We ran DFT-PBEsol on Ge2 N4 Sn1 [Pm, No. 6] and found that its volume of the unit cell (Z = 2) is 191.2 Å³.

We ran DFT-r2SCAN on Cu2 S3 Se1 Sn1 Zn1 [Cm, No. 8] and found that its cell volume V is 329.1 Å³ and its number of formula units Z is 2.

We ran PET-MAD-S 1.6 (machine-learned potential) on Ir3 Si1 [I4/mcm, No. 140] and found that its unit cell volume (Z = 4) is 219.3 Å³.

When RbScF4 [P21/m] is calculated with r2SCAN+rVV10, the conventional cell volume (Z = 4) is 383.0 Å³.

We ran r2SCAN+rVV10 on ilmenite-type TlSbO3 and found that its volume of the conventional unit cell (hexagonal axes) is 516.9 Å³ and its number of atoms in the cell is 30.

We ran DFT-r2SCAN on Ga2 Zr3 [P4/mbm, No. 127] and found that its unit cell volume (Z = 2) is 199.2 Å³.

When Sn1 Te6 Ti2 [P-31m, No. 162] is calculated with HSE06+D3(BJ), the cell volume V (9 atoms) is 240.6 Å³.

When Ir3 Rh3 V2 [P-6m2, No. 187] is calculated with DFT-PBEsol, the cell volume V is 107.3 Å³ and the number of atoms in the cell is 8.

When Sr3MgNb2O9 [P-3m1] is calculated with DFT-r2SCAN, the cell volume is 192.8 Å³, the number of atoms in the cell is 15 and the volume per atom is 12.85 Å³.

When Ce1 Pd1 Sn1 [F-43m, No. 216] is calculated with r2SCAN+rVV10, the volume of the conventional unit cell is 295.3 Å³, the number of atoms in the cell is 12 and the volume per atom is 24.61 Å³.

When Se2 Sn1 [P21/c, No. 14] is calculated with rev-vdW-DF2, the unit-cell volume (12 atoms) is 363.2 Å³.

When Mn7 Ni1 [I4/mmm, No. 139] is calculated with MACE-MPA-0 (machine-learned potential) (remark: not the ground state), the volume of the conventional unit cell (16 atoms) is 180.7 Å³.

When Pd1 Zn1 Zr1 [Pnma, No. 62] is calculated with DFT-r2SCAN, the unit-cell volume is 208.1 Å³, the number of atoms in the cell is 12 and the volume per atom is 17.34 Å³.

We ran DFT-PBEsol on LaY [R3m] and found that its cell volume V (hexagonal axes, 18 atoms) is 584.8 Å³ and its volume per atom is 32.49 Å³.

When Mo1 Si2 Ti5 [P-4m2, No. 115] is calculated with DFT-PBEsol, the conventional cell volume (Z = 1) is 118.5 Å³ and the volume per atom is 14.81 Å³.

We ran DFT-PBEsol on Al4 In1 Ni8 Sn1 Y2 [C2/m, No. 12] and found that its conventional cell volume is 487.3 Å³, its number of formula units Z is 2 and its volume per atom is 15.23 Å³.

We ran DFT-PBEsol on C2 O6 Sn1 [C2, No. 5] and found that its volume of the conventional unit cell is 177.9 Å³ and its number of atoms in the cell is 18.

We ran DFT-r2SCAN on Mg1 O2 [Immm, No. 71] and found that its conventional cell volume (6 atoms) is 56.54 Å³.

When F1 Li1 O3 S1 [C2/m, No. 12] is calculated with rVV10, the unit cell volume (Z = 4) is 303.7 Å³ and the volume per atom is 12.65 Å³.

We ran EAM (force field) on Ag5 Au1 [P-62m, No. 189] and found that its volume of the conventional unit cell is 102.2 Å³ and its number of atoms in the cell is 6.

When GaAl3As4 [Amm2] is calculated with DFT-r2SCAN, the volume of the unit cell (16 atoms) is 365.7 Å³ and the volume per atom is 22.86 Å³.

When In1 O4 Sb1 [P21/c, No. 14] is calculated with r2SCAN+rVV10, the conventional cell volume (12 atoms) is 145.4 Å³.

When GeC7 [Cm] is calculated with DFT (LDA), the conventional cell volume is 113.2 Å³ and the number of formula units Z is 2.

When wurtzite MgTe [P63mc, No. 186] is calculated with DFT (LDA), the unit cell volume (Z = 2) is 129.3 Å³ and the volume per atom is 32.34 Å³.

We ran r2SCAN+rVV10 on rock salt PrP and found that its unit cell volume is 210.1 Å³ and its number of formula units Z is 4.

When Ga2 In2 O3 Te3 [Cm, No. 8] is calculated with rev-vdW-DF2, the volume of the unit cell (Z = 2) is 458.0 Å³.

When 1T-PtS2 [P-3m1, No. 164] is calculated with vdW-DF3-opt2 (remark: doubtful: it relaxed to a cell whose proportions differ from the given one's by over 8%), the conventional cell volume is 53.69 Å³ and the number of atoms in the cell is 3.

We ran MACE-MPA-0 (machine-learned potential) on Mg4SSe3 [R3m] and found that its conventional cell volume (hexagonal axes) is 628.0 Å³ and its number of formula units Z is 3.

When Bi1 O5 Sr1 V1 [P-1, No. 2] is calculated with DFT-r2SCAN, the conventional cell volume (16 atoms) is 253.8 Å³ and the volume per atom is 15.86 Å³.

When Os1 Te2 [Pa-3, No. 205] is calculated with SCAN, the unit cell volume (12 atoms) is 260.3 Å³.

When Cd1 Mo1 O6 Te1 [P-421m, No. 113] is calculated with r2SCAN+rVV10, the volume of the unit cell is 249.1 Å³, the number of formula units Z is 2 and the volume per atom is 13.84 Å³.

We ran SevenNet-l3i5 (machine-learned potential) on C1 Hf1 In1 Nb1 [P-3m1, No. 164] and found that its volume of the conventional unit cell is 135.9 Å³ and its number of atoms in the cell is 8.